{"compound": "SrPtCd", "space_group": "Pnma", "method": "DFT (r2SCAN)", "interband ε2 (0.5 eV)": 33, "interband ε2 (0.75 eV)": 39, "interband ε2 (1 eV)": 27, "interband ε2 (1.25 eV)": 24, "interband ε2 (1.5 eV)": 17, "interband ε2 (2 eV)": 13}
{"compound": "Ca₂Pd₂Cu", "space_group": "C2/c, #15", "method": "DFT (r2SCAN)", "interband ε2 (0.5 eV)": 57, "interband ε2 (0.75 eV)": 39, "interband ε2 (1 eV)": 24, "interband ε2 (1.25 eV)": 18, "interband ε2 (1.5 eV)": 16, "interband ε2 (2 eV)": 12}
{"compound": "Y₆SiP₂S₃", "space_group": "C2/m, #12", "method": "DFT (r2SCAN)", "interband ε2 (0.5 eV)": 2.9, "interband ε2 (0.75 eV)": 1.6, "interband ε2 (1 eV)": 2.1, "interband ε2 (1.25 eV)": 2.3, "interband ε2 (1.5 eV)": 3.2, "interband ε2 (2 eV)": 5.8}
{"compound": "CaY₃Mg₄", "space_group": "P4/mmm, #123", "method": "DFT (r2SCAN)", "interband ε2 (0.5 eV)": 59, "interband ε2 (0.75 eV)": 29, "interband ε2 (1 eV)": 18, "interband ε2 (1.25 eV)": 16, "interband ε2 (1.5 eV)": 17, "interband ε2 (2 eV)": 14}
{"compound": "SrMg₃Cu", "space_group": "Pm-3m, #221", "method": "DFT (r2SCAN)", "interband ε2 (0.5 eV)": 19, "interband ε2 (0.75 eV)": 12, "interband ε2 (1 eV)": 15, "interband ε2 (1.25 eV)": 25, "interband ε2 (1.5 eV)": 23, "interband ε2 (2 eV)": 22}
{"compound": "Zr3C2N", "space_group": "C2/c", "method": "DFT (r2SCAN)", "interband ε2 (0.5 eV)": 20, "interband ε2 (0.75 eV)": 6.4, "interband ε2 (1 eV)": 3.6, "interband ε2 (1.25 eV)": 6.0, "interband ε2 (1.5 eV)": 5.3, "interband ε2 (2 eV)": 4.7}
{"compound": "Pa9O2N14", "space_group": "P-3", "method": "DFT (r2SCAN)", "interband ε2 (3 eV)": 12, "interband ε2 (5 eV)": 6.6}
{"compound": "Ca₂YAg₉", "space_group": "R-3m, #166", "method": "DFT (r2SCAN)", "interband ε2 (3 eV)": 2.8, "interband ε2 (5 eV)": 4.4}
{"compound": "SrRhPb", "space_group": "C2/m", "method": "DFT (r2SCAN)", "interband ε2 (0.5 eV)": 26, "interband ε2 (0.75 eV)": 27, "interband ε2 (1 eV)": 26, "interband ε2 (1.25 eV)": 22, "interband ε2 (1.5 eV)": 22, "interband ε2 (2 eV)": 15}
{"compound": "Ti₂C", "space_group": "Pbcn, #60", "method": "DFT (r2SCAN)", "interband ε2 (0.5 eV)": 64, "interband ε2 (0.75 eV)": 45, "interband ε2 (1 eV)": 29, "interband ε2 (1.25 eV)": 21, "interband ε2 (1.5 eV)": 20, "interband ε2 (2 eV)": 13}
{"compound": "RhIrIn4", "space_group": "P4/mmm", "method": "DFT (r2SCAN)", "interband ε2 (0.5 eV)": 9.6, "interband ε2 (0.75 eV)": 7.3, "interband ε2 (1 eV)": 8.0, "interband ε2 (1.25 eV)": 6.4, "interband ε2 (1.5 eV)": 5.7, "interband ε2 (2 eV)": 5.5}
{"compound": "Eu4AsSe3", "space_group": "I4/mmm", "method": "r2SCAN+rVV10", "interband ε2 (0.5 eV)": 4.9, "interband ε2 (0.75 eV)": 2.5, "interband ε2 (1 eV)": 2.4, "interband ε2 (1.25 eV)": 3.1, "interband ε2 (1.5 eV)": 4.1, "interband ε2 (2 eV)": 2.8}